Crystal, Symmetry, System, Functional, Remark, Result
HfSiOx glass (Hf:Si = 70:30), -, -, r²SCAN+rVV10, a learned potential made the glass; this method failed its lab check; its conductivities tend to be low, Allen-Feldman thermal conductivity (100 K) 0.347 W/(m K); Allen-Feldman thermal conductivity (150 K) 0.472 W/(m K); Allen-Feldman thermal conductivity (200 K) 0.567 W/(m K); Allen-Feldman thermal conductivity (250 K) 0.637 W/(m K); Allen-Feldman thermal conductivity (400 K) 0.756 W/(m K); Allen-Feldman thermal conductivity (500 K) 0.795 W/(m K)
HfZrMn4, F-43m, "+1% uniaxial strain along [110], other dimensions held", PET-OMat-S (machine-learned potential), -, lowest optical phonon at the zone centre (negative if imaginary) 130.8 cm⁻¹
Au6Zn2Ge, C2/m, -, r2SCAN meta-GGA, -, mean Bader charge (Au) -0.31 e; mean Bader charge (Zn) 0.67 e; mean Bader charge (Ge) 0.52 e
Fe3ScGe2, P6_3/mmc, -, r2SCAN meta-GGA, -, resistivity times mean free path along worst axis 13.6 ×10⁻¹⁶ Ω m²; spin polarisation of current 57 %
PdNa2H2, I4/mmm, -, r²SCAN + SOC, "The undoped crystal's own electrons and holes change the coefficient by 10 μV/K or more up to 10²⁰ per cm³ at 300 K, up to 10²¹ at 600 K and up to 10²¹ at 900 K, and the second set's often at heavier doping and lower temperature too. Those values, of which some even have their sign reversed, hang on the overlap, and on giving electrons and holes the same relaxation time. r2SCAN can close a real gap. HSE06 gives these bands no gap", "undoped conductivity over relaxation time (a, 300 K) 90 ×10¹⁸ per Ω m s; undoped conductivity over relaxation time (a, 600 K) 92 ×10¹⁸ per Ω m s; undoped conductivity over relaxation time (a, 900 K) 97 ×10¹⁸ per Ω m s; undoped conductivity over relaxation time (c, 300 K) 6.3 ×10¹⁸ per Ω m s; undoped conductivity over relaxation time (c, 600 K) 6.2 ×10¹⁸ per Ω m s; undoped conductivity over relaxation time (c, 900 K) 6.3 ×10¹⁸ per Ω m s"
CuNi2Ti, P4/mmm, -, EAM (force field), doubtful: it relaxed to a cell whose proportions differ from the given one's by over 8%, volume 13.0 Å³/atom
Pt3Pd5, I-4m2, -, r2SCAN meta-GGA, -, energy of formation -0.03 eV/atom
SnGe4SiN8, Pm, -, MACE-MPA-0+D3(BJ) (machine-learned potential), -, volume 12.8 Å³/atom
RhGaS3, Pnma, temp. 600 K, r2SCAN meta-GGA, -, cubic forces at classical thermal displacements percent of harmonic 21; four phonon percent of heat carrying phonons scattering 10; tunnelling percent of conductivity 1
AmAuCsSe3, Cmcm, -, r²SCAN+rVV10, -, nearest neighbours (Au–Se) 2.53 Å; nearest neighbours (Am–Se) 2.85 Å; nearest neighbours (Cs–Se) 3.60 Å
Sr3V2O8, R-3m, "Ir substituting for Sr (10-fold site), 1 in 6", BLYP, "doubtful: differences from other cells or methods may come from unequal k-meshes, smearings or other settings", largest spin moment on one atom 2.240 μB
TaNiB3, Cmcm, -, r2SCAN meta-GGA, -, field gradient Vzz (Ta) 8.95 ×10²¹ V/m²; field gradient's asymmetry (Ta) 0.89; quadrupole coupling size (Ta) 686 MHz; highest NQR line (Ta) 135 MHz; field gradient Vzz (Ni) -4.91 ×10²¹ V/m²; field gradient's asymmetry (Ni) 0.36
ZnYSi, P-6m2, -, r2SCAN meta-GGA, -, resistivity times mean free path along worst axis 17.2 ×10⁻¹⁶ Ω m²
MnSc2TeO8, Cmmm, "(112) surface, ending in 4 O over MnSc2Te, from the bulk band edges", r²SCAN+U, -, surface ionization energy 6.96 eV
"zinc tin antimonide (100) grown on indium arsenide (100), fit 3", -, -, HSE06 hybrid DFT, not checked against measurements, valence offset (film less substrate) 0.66 eV; conduction offset (film less substrate) 0.74 eV
MgRb2CsF5, Immm, -, r2SCAN meta-GGA, -, mean electron mass 0.58 m_e
C18H17FO2S, P-1, -, r²SCAN+rVV10 shifted to the HSE06 gap, -, refractive index at 589 nm (at 40° from a) 1.71; refractive index at 589 nm (at 36° from b) 1.85; refractive index at 589 nm (at 35° from c) 1.95
GaCuSiSe4, Aem2, -, PET-OMat-S (machine-learned potential), -, volume 24.1 Å³/atom
Ga2InSb3, Cc, "Mg_In, Δμ at the growth limit of lowest defect ΔHf", r²SCAN+rVV10 with HSE06 band edges, -, formation energy with Fermi level in mid gap 0.29 eV
Mg2Ge3O8, C2/m, -, r²SCANh, -, calculated band gap 5.21 eV
CrCa2F6, P4_2/mnm, -, r²SCAN+U, -, electron mass (in the ab plane) 4.2 m_e; electron mass (along c) 4.9 m_e
NiLa2Sb(010) surface, Pnma, 9.0 Å thick film, r2SCAN meta-GGA, -, mean distance to the nearest neighbour 2.662 Å; distance between the film's outermost nuclei 6.815 Å; shortest distance between two atoms 2.423 Å
B4NP2As, P3m1, -, GFN1-xTB (tight binding), -, lowest optical phonon at the zone centre (negative if imaginary) 115.0 cm⁻¹
TlAgTeF6, P3, -, r2SCAN meta-GGA, -, "electrons per atom (filled shells, Tl 6s) 1.9; band centre from the valence band top (filled shells, Tl 6s) -1.69 eV; electrons per atom (filled shells, Tl 6p) 0.4; band centre from the valence band top (filled shells, Tl 6p) -3.48 eV; electrons per atom (filled shells, Ag 4d) 9.9; band centre from the valence band top (filled shells, Ag 4d) -0.67 eV"